DFT results

We ran PET-OMat-S (machine-learned potential) on BaSrGeS4 (space group P21/m) and found that its cell volume is 385.1 Å³ and its number of formula units Z is 2. When CuGe (space group Cmcm) is calculated with r²SCAN, the volume of the unit cell (Z = 4) is 122.9 Å³. When delafossite AgAlO2 (space group R-3m, #166) is calculated with PBEsol+D3, the unit cell volume (hexagonal axes) is 130.5 Å³ and the number of formula units Z is 3. When PdNi7Si8 (space group Cm, #8) is calculated with r²SCAN, the volume of the conventional unit cell (Z = 2) is 393.4 Å³. We ran r²SCAN on Li2MgIn4 (space group P4/mmm) and found that its unit cell volume is 153.7 Å³ and its number of atoms in the cell is 7. When Ge7S2Se2Te3 (space group C2/m, #12) is calculated with r²SCAN, the cell volume is 665.5 Å³, the number of formula units Z is 2 and the volume per atom is 23.77 Å³. When Fe2B (space group I4/mcm, #140) is calculated with PET-OMat-S (machine-learned potential), the cell volume is 108.3 Å³ and the number of formula units Z is 4. When C14H8N6O2 (space group P21/c, #14) is calculated with r²SCAN+rVV10, the cell volume V (Z = 2) is 585.6 Å³. We ran MACE-MPA-0 (machine-learned potential) on Ge2BiSbSe5 (space group Cm, #8) and found that its unit-cell volume (Z = 2) is 521.2 Å³. When Hf2CoN2 (space group Fmmm, #69) is calculated with r²SCAN, the cell volume V (20 atoms) is 231.4 Å³ and the volume per atom is 11.57 Å³. When foordite (SnNb2O6) is calculated with r²SCAN, the cell volume V is 468.9 Å³, the number of formula units Z is 4 and the volume per atom is 13.02 Å³. When MgHfPd2 (space group Cmmm, #65) is calculated with PET-MAD-S 1.6 (machine-learned potential), the conventional cell volume is 278.8 Å³ and the number of formula units Z is 4.